The (010) surface of CoSn4 (Ccce) (5.7 Å film) was studied in PBEsol+DMFT (remark: doubtful: the k-mesh, or the interpolation on it, may be too coarse), where its electronic specific heat coefficient equals 16.280 mJ/(mol K²).

Within PBEsol+DMFT, intermetallic Ni₃Cu₄ (C2/m) is found to have an electronic specific heat coefficient of 36.463 mJ/(mol K²).

NbSe₃TeW (P3m1) was studied in PBEsol+DMFT, where its electronic specific heat coefficient equals 13.182 mJ/(mol K²).

manganese vanadium sulfide (MnV₂S₆) (C2/m) was studied in PBEsol+DMFT, where its electronic specific heat coefficient equals 28.881 mJ/(mol K²).

Within PBEsol+DMFT, intermetallic IrRh₂Co₂Pt₃ (Fmmm) is found to have an electronic specific heat coefficient of 75.000 mJ/(mol K²).

Fe₆Nb₇ μ phase was studied in PBEsol+DMFT, where its electronic specific heat coefficient equals 136.2 mJ/(mol K²).

intermetallic MnGaAl₃ (Imma) was studied in PBEsol+DMFT, where its electronic specific heat coefficient equals 11.760 mJ/(mol K²).

intermetallic AgRh₇ (R-3m) was studied in PBEsol+DMFT, where its electronic specific heat coefficient equals 28.608 mJ/(mol K²).